Simulation summary

Task: estimate the DFT (PBE) result for K2AgTiF6 [Fm-3m] (remark: doubtful: the cells may be in different spin or electronic states, so their differences needn't come from the stated change).
Answer: unit cell volume 690.9 Å³, number of formula units Z 4 and volume per atom 17.27 Å³

Task: estimate the PBE+D3(BJ) result for AlB4As5 [Fmm2].
Answer: volume of the conventional unit cell 642.4 Å³ and number of formula units Z 4

Task: estimate the MEAM (force field) result for L10 NiFe [P4/mmm].
Answer: conventional cell volume (Z = 1) 23.02 Å³

Q: What does DFT (PBEsol) give for Ta2P [I4/mcm]?
A: The unit cell volume (12 atoms) is 182.7 Å³ and the volume per atom is 15.23 Å³.

Q: What does DFT (r2SCAN) give for MgPd5Zn4 [P4/mmm]?
A: The cell volume V is 142.6 Å³ and the number of atoms in the cell is 10.

Q: What does HSE06+D3(BJ) give for BiPTe2Br2 [Pm]?
A: The cell volume is 177.4 Å³ and the number of atoms in the cell is 6.

Task: estimate the DFT (r2SCAN) result for Fe3Ni4 [I4/mmm].
Answer: cell volume V 156.4 Å³ and number of formula units Z 2

Task: estimate the r2SCAN+D3(BJ) result for TiNbTe [P4/nmm].
Answer: volume of the unit cell (Z = 2) 125.8 Å³

Q: What does DFT (r2SCAN) give for Ti3Mn [Immm]?
A: The unit cell volume is 121.2 Å³, the number of formula units Z is 2 and the volume per atom is 15.14 Å³.

Q: What does optPBE-vdW give for CaSrSTe [R3m]?
A: The cell volume V (hexagonal axes, 12 atoms) is 362.5 Å³ and the volume per atom is 30.20 Å³.

Q: What does MACE-MPA-0 (machine-learned potential) give for Sc2HfPd [P4/mmm]?
A: The cell volume V is 81.73 Å³ and the number of atoms in the cell is 4.

Q: What does vdW-DF2 give for YCu2Sn [Fm-3m]?
A: The unit cell volume is 317.9 Å³ and the number of formula units Z is 4.

Task: estimate the PET-MAD-S 1.6 (machine-learned potential) result for Ti4InMgC2 [P-6m2].
Answer: unit cell volume (Z = 1) 120.9 Å³

Task: estimate the DFT (PBEsol) result for Mg2AuInSe4 [Cm].
Answer: unit cell volume (16 atoms) 422.9 Å³

Q: What does Stillinger-Weber (force field) give for Cd4Se3Te [Pm]?
A: The cell volume V is 233.3 Å³ and the number of formula units Z is 1.

Q: What does vdW-DF-cx give for L12 PdCu3 [Pm-3m]?
A: The conventional cell volume (Z = 1) is 49.18 Å³ and the volume per atom is 12.29 Å³.

Task: estimate the DFT (r2SCAN) result for tetragonal perovskite BaTiO3.
Answer: volume of the conventional unit cell 64.90 Å³ and number of formula units Z 1

Q: What does EAM (force field) give for TaMoCo6 [P4/mmm]?
A: The volume of the conventional unit cell (Z = 1) is 98.36 Å³ and the volume per atom is 12.30 Å³.

Task: estimate the hybrid DFT (HSE06) result for NaBiMgIrO6 [R3].
Answer: conventional cell volume (hexagonal axes) 359.1 Å³ and number of formula units Z 3

Q: What does r2SCAN+U give for W2Sb4O13 [P1]?
A: The volume of the unit cell (Z = 1) is 255.5 Å³ and the volume per atom is 13.45 Å³.

Q: What does DFT (PBE) give for SnSi5Ge5C [Pm]?
A: The cell volume (12 atoms) is 251.1 Å³ and the volume per atom is 20.92 Å³.

Task: estimate the PET-OMAD-S (machine-learned potential) result for HfZr5Al2N2 [Amm2].
Answer: unit cell volume 339.2 Å³ and number of formula units Z 2

Task: estimate the r2SCAN+D3(BJ) result for BaAu5 [P6/mmm].
Answer: unit cell volume (Z = 1) 131.3 Å³

Q: What does DFT (r2SCAN) give for ScMnCoNi [F-43m]?
A: The unit cell volume (Z = 4) is 221.1 Å³.